{"compound": "Ca2 Ge3 Pt4 Ti1", "space_group": "P-4m2", "method": "r²SCAN", "remark": "metallic, and in good metals electrons carry most of the heat", "Pugh's ratio B/G": 3.24, "speed of longitudinal sound waves [km s⁻¹]": 4.24, "shear sound velocity [km s⁻¹]": 1.98, "mean sound speed [km s⁻¹]": 2.23, "Debye characteristic temperature [K]": 251, "amorphous limit of the lattice thermal conductivity [W/mK]": 0.65}
{"compound": "Au4 Ir3 La8 Pt1", "space_group": "R-3m", "method": "r²SCAN", "interband part of Im ε(ω) at a photon energy of 3 eV": 12, "interband part of Im ε(ω) at a photon energy of 5 eV": 7.4}
{"compound": "glassy aluminum silicon scandium titanium oxynitride (Al0.48Si0.4Sc0.06Ti0.06O1.053N0.451)", "method": "HSE06", "remark": "a learned potential made the glass", "calculated band gap (tail states included) [eV]": 3.834}
{"compound": "Ba7Cl2F12", "space_group": "P-6", "method": "r²SCAN", "hole eff. mass (c direction) [m_0]": 2.9}
{"compound": "Mn1 O3 Rb3", "space_group": "P21/c", "method": "r²SCAN+U", "volume per atom [Å³ per atom]": 20.3}
{"compound": "C7 N1", "space_group": "R3m", "method": "r²SCAN", "net magnetic moment μ [Bohr magnetons per atom]": 0.00}
{"compound": "single-layer ZrSe2/TaN(100) interface", "method": "r²SCAN+rVV10 with HSE06 band edges", "remark": "this method failed a lab check: a barrier's change between two contacts, against spectra", "Schottky barrier Φn [eV]": 0.230, "Schottky barrier Φp [eV]": 0.812}
{"compound": "N2 Nb1 Ti1", "space_group": "P4/mmm", "system": "(110) surface plane, terminated by N2 Nb1 Ti1 over N2 Nb1 Ti1", "method": "r²SCAN", "electron work function [eV]": 2.91}
{"compound": "Cs2TaF4", "space_group": "Fmmm", "method": "LDA", "volume per atom [Å³ per atom]": 18.2}
{"compound": "Bi1 Cs1 I6 K2", "space_group": "R3", "method": "r²SCAN+rVV10", "mean Bader atomic volume of cesium [Å^3]": 41.2, "mean Bader atomic volume of potassium [Å^3]": 23.1, "mean Bader atomic volume of bismuth [Å^3]": 24.9, "mean Bader atomic volume of iodine [Å^3]": 58.0}
{"compound": "As1 Cu4 P3 Ra2", "space_group": "Amm2", "method": "LDA", "E_f [eV per atom]": -0.51}
{"compound": "Ba1 Ca2 La1 Ni1", "space_group": "P4/mmm", "method": "r²SCAN", "real part ε1 of the complex permittivity for 633 nm light": -2.5, "imaginary permittivity ε″ at 633 nm": 15}